First-principles data

W₂Fe₃Si [#194], uud spin arrangement
functional: LDA
computed Eg: 0.00 eV